Calculated properties

Formula, Symmetry, System, Method, Remark, Result
monoclinic NPtSr6, C2/m, -, r²SCAN+rVV10, -, Drude plasma energy ħΩ_p 2.13 eV; square root of the mean-square Fermi velocity 3.25 ×10⁵ m/s; product of electrical resistivity ρ and carrier mean free path λ 37.8 ×10⁻¹⁶ Ω m²; smallest intraband plasma frequency 1.69 eV; largest intraband plasma frequency 2.51 eV; product of bulk resistivity and mean free path (ρ0λ) along the optimal axis 28.9 ×10⁻¹⁶ Ω m²
rhombohedral CoCr3Ta2, R-3m, -, r2SCAN meta-GGA, -, formation energy from the elements 0.02 eV per atom
beta-silver metavanadate, Cm, at 300 K, r2SCAN meta-GGA, -, median free path of the heat carriers 1.6 nm; v_median of heat-carrying phonons 2.1 km s⁻¹; κ-weighted median phonon relaxation time 0.40 ps
β-lithium orthotantalate, C2/c, native oxygen interstitial, r²SCAN with HSE06 band edges, -, (2+/+) charge transition level above the VBM 0.43 eV; (2+/+) charge transition level below the CBM 5.78 eV; (+/0) charge transition level above the VBM 1.27 eV; (+/0) charge transition level below the CBM 4.94 eV; (0/2-) charge transition level above the VBM 3.87 eV; (0/2-) charge transition level below the CBM 2.34 eV
orthorhombic Au3Rh3Sc2, Pmmm, -, r2SCAN meta-GGA, -, unscreened Drude plasma energy 3.94 eV; lowest bare plasma energy over all polarisations 3.54 eV; lowest plasmon frequency 10.99 eV; total solar absorptance of an opaque surface 42 %; luminous transmittance of a 10 nm thick film 12 %; width of the hyperbolic region 0.00 eV
orthorhombic NiPaS3Tl, Cmcm, -, r2SCAN meta-GGA, -, main component Vzz of the EFG tensor at Tl 3.72 ×10²¹ V/m²; electric field gradient asymmetry η at the thallium nucleus 0.95; main component Vzz of the EFG tensor at Ni 1.87 ×10²¹ V/m²; electric field gradient asymmetry η at the nickel nucleus 0.14; magnitude of the Ni quadrupole coupling constant 7.34 MHz; max. NQR freq. (Ni) 3.68 MHz
orthorhombic ordered In0.8Al0.2P0.8Sb0.2, Imm2, -, GFN1-xTB (tight binding), -, volume per atom 26.4 A^3/atom
trigonal AgCl6IrK2, P-3m1, "+1% uniaxial strain along [1-100], other dimensions held", Hartree-Fock, -, frequency of the lowest Γ-point optical mode (negative values denote imaginary frequencies) -48.17 cm⁻¹
Fm-3m Co2MnAl(111) on I4/mmm La2O2Te(101), -, -, r²SCAN+rVV10, -, shortest nearest-neighbor distance across the interface 1.91 angstrom; interface dipole 2.63 eV
monoclinic AlAu3Sn, C2/m, -, r2SCAN meta-GGA, -, mean Bader basin volume V_Bader of Au 26.0 Å^3; mean Bader basin volume V_Bader of Al 7.1 Å^3; mean Bader basin volume V_Bader of Sn 20.8 Å^3
monoclinic Ca2GaIr2Mg3, Cm, -, r2SCAN meta-GGA, -, real part of the dielectric function at 633 nm -5.6; imaginary relative permittivity (2nk) at 633 nm 17
monoclinic O7Rb6Si2, P21/c, -, r2SCAN meta-GGA, -, Fröhlich coupling constant α for electrons 3.47; electron polaron binding energy 134 meV; effective mass of the electron polaron 0.94 m_0; αh 10.6; effective longitudinal optical phonon frequency 37 meV
monoclinic Ag2CdSe3SiTe, Cm, -, r²SCAN+rVV10, -, formation energy from the elements -0.34 eV per atom
amorphous Si0.45Al0.23Zn0.21Ba0.11O1.56, -, -, r²SCAN with HSE06's shift, a learned potential made the glass, calculated Tauc optical gap 5.137 eV; index of refraction at 633 nm 1.620
Li4ZnNpO6, C2, -, r2SCAN meta-GGA, -, energy above the convex hull 41 meV atom⁻¹; cohesion energy 4.85 eV per atom; volumetric mass density 6.02 g/cm³; formation energy with SOC -2.445 eV per atom
tetragonal Ba5Bi3O, I4/mcm, -, r²SCAN+rVV10, -, energy offset ΔE to the next same-spin valence band 0.00 eV
hexagonal AuLa3S7Si, P63, -, r²SCAN shifted to the HSE06 gap, -, long-wavelength limit of the optical refractive index n∞ 2.57; optical dielectric constant 6.61; index of refraction at 589 nm 2.74; birefringence Δn at long wavelengths 0.056; 589 nm birefringence 0.057; absorption threshold for vertical transitions at α = 1 μm⁻¹ 3.09 eV
orthorhombic F4KPr, Pnma, at 300 K, r2SCAN meta-GGA, -, "median vg (heat carriers, highest-κ direction) 2.0 km s⁻¹; median τ of heat-carrying phonons along the κ_max direction 3.4 ps"
tetragonal Be2Pt, I4/mmm, (101) surface plane, r2SCAN meta-GGA, -, E_vac − EF 4.45 eV
tetragonal ordered LaMg0.2Zn0.8, P4/mmm, -, r2SCAN meta-GGA, -, magnetic moment per atom 0.00 Bohr magnetons per atom
trigonal lithium aluminum telluride (LiAlTe2), P3m1, -, r2SCAN meta-GGA, -, calculated band gap Eg 1.00 eV
orthorhombic BaS5Sn2, Pccn, conduction electrons, HSE06 + spin-orbit coupling, -, maximum PF/τ at 300 K 3.8 ×10¹⁰ W/(m K² s); maximum PF/τ at 600 K 7.8 ×10¹⁰ W/(m K² s); maximum PF/τ at 900 K 12 ×10¹⁰ W/(m K² s)
Rb2Sn2BiSb, P3m1, -, r²SCAN+rVV10, -, volume per atom 39.1 A^3/atom
Y3Zr3Rh9Si2, P-62m, -, r2SCAN meta-GGA, -, Drude plasma energy ħΩ_p 3.02 eV; square root of the mean-square Fermi velocity 4.59 ×10⁵ m/s; product of electrical resistivity ρ and carrier mean free path λ 26.1 ×10⁻¹⁶ Ω m²; smallest intraband plasma frequency 1.68 eV; largest intraband plasma frequency 4.65 eV; product of bulk resistivity and mean free path (ρ0λ) along the optimal axis 11.7 ×10⁻¹⁶ Ω m²